Simulation summary

Task: estimate the r2SCAN meta-GGA result for Ga2 O6 Ti1 Zn1 (space group Pna2_1).
Answer: M_tot 0.00 μB per formula unit